DFT results

| compound | symmetry | case | functional | remark | result | expt. |
|---|---|---|---|---|---|---|
| LaRh3 | P63/mmc | - | DFT (r2SCAN) | - | La 5d partial density of states at the Fermi level per eV per La atom 0.31; La 4f partial density of states at the Fermi level per eV per La atom 0.053; Rh 4d partial density of states at the Fermi level per eV per Rh atom 0.91 | - |
| CuInₓSc₁₋ₓO₂ (x = 0.733) | R-3m | random mixed crystal | hybrid DFT (HSE06) | - | calculated energy gap 2.19 eV | - |
| La₅ZnSe₄ | I4/m | - | r2SCAN+rVV10 | - | minimum lanthanum–selenium bond distance d_min 3.04 Å; minimum lanthanum–zinc bond distance d_min 3.05 Å | - |
| BaGeP₂ | C2/c | - | r2SCAN+rVV10 | - | m_e* at 3° from the ab-plane normal 0.84 m0; effective electron mass m*_e (⊥ to that direction) 0.34 m0 | - |
| Ga(010) in contact with ZrSiO₄(101) | - | - | r2SCAN+rVV10 | this method failed a lab check: a work of adhesion's change between two substrates | separation work 1.07 J/m^2; work of adhesion (limited to the metal's work of cohesion) 1.07 J/m^2; equilibrium wetting angle θ_eq 101 degrees | - |
| K3YSi2O7 | P63/mmc | - | DFT (r2SCAN) | has imaginary modes; without LO-TO splitting | highest phonon wavenumber at q = 0 (without LO–TO splitting) 1106 cm-1 | - |
| dicalcium manganate | I4/mmm | - | hybrid DFT (HSE06) | - | maximum absolute local magnetic moment on Mn (atomic-sphere integration) 2.50 μ_B | ordered moment = 2 μB (tetragonal, for Mn, 4.2 K) |
| ScV₄Al₈ | I4/mmm | - | DFT (r2SCAN) | - | minimum vanadium–aluminum bond distance d_min 2.62 Å; minimum scandium–aluminum bond distance d_min 2.91 Å | - |